r²SCAN shifted to the HSE06 gap predicts that Cu$_{3}$NaRb$_{4}$F$_{12}$ (space group I4/mmm) has an ordinary-ray index of refraction at a wavelength of 589 nm of 0.82 and a n$_{c}$(589 nm) of 1.80. r²SCAN+rVV10 shifted to the HSE06 gap gives NaCdSb (space group Pnma) a refractive index along the a axis at 589 nm of 4.43, an index of refraction for b-polarized light (589 nm) of 3.86 and a n$_{c}$(589 nm) of 4.40. r²SCAN shifted to the HSE06 gap predicts that CmSbO4 (space group P21/c) has a RI at 589 nm (vibration direction 13° from a) of 2.03, a RI at 589 nm (23° from the c axis) of 2.07 and an index of refraction for b-polarized light (589 nm) of 2.08. r²SCAN+rVV10 shifted to the HSE06 gap predicts that CsAlCl4 (space group Pnma) has a refractive index along the a axis at 589 nm of 1.64, an index of refraction for b-polarized light (589 nm) of 1.63 and a n$_{c}$(589 nm) of 1.63. r²SCAN+rVV10 shifted to the HSE06 gap gives K3CeBi2Te6 (space group C2/m) a refractive index n for 589 nm light polarised normal to (001) of 2.66, an index of refraction for b-polarized light (589 nm) of 2.96 and a refractive index along the a axis at 589 nm of 2.97. r²SCAN shifted to the HSE06 gap gives BeCu$_{2}$GeS$_{4}$ (space group I$\bar{4}$2m) an ordinary-ray index of refraction at a wavelength of 589 nm of 2.87 and a n$_{c}$(589 nm) of 3.11. r²SCAN shifted to the HSE06 gap gives Sr2AlTaO6 (space group P4/mmm) an ordinary-ray index of refraction at a wavelength of 589 nm of 2.01 and a n$_{c}$(589 nm) of 2.08. r²SCAN+U shifted to the HSE06 gap gives U$_{2}$Lu$_{3}$O$_{10}$ (space group C2/m) a RI at 589 nm (56° from the c axis) of 1.93, an index of refraction for b-polarized light (589 nm) of 2.15 and a RI at 589 nm (vibration direction 13° from a) of 2.45.